First-principles data

When rhombohedral Ti3Cu3Sb4 in R3m, no. 160 is calculated with the learned potential PET-MAD, at its own relaxed structure and not DFT's, the MLIP-relaxed volume is 20.06 Å^3/atom, the MLIP formation energy (MLIP-relaxed structures) is -0.228 eV per atom and the MLIP energy above competing phases (MLIP-relaxed structures) is 127 meV per atom.